Calculated properties

HSE06+SOC predicts that zincblende indium(III) antimonide has an undoped electrical conductivity over relaxation time at 300 K of 0.083 ×10¹⁸ per Ω m s, an undoped electrical conductivity over relaxation time at 600 K of 0.47 ×10¹⁸ per Ω m s and an undoped electrical conductivity over relaxation time at 900 K of 1.1 ×10¹⁸ per Ω m s. HSE06+SOC gives calcium aluminum phosphide (Ca$_{5}$Al$_{2}$P$_{6}$) (Pbam, no. 55) an undoped electrical conductivity over relaxation time at 600 K of 0.00011 ×10¹⁸ per Ω m s and an undoped electrical conductivity over relaxation time at 900 K of 0.0082 ×10¹⁸ per Ω m s.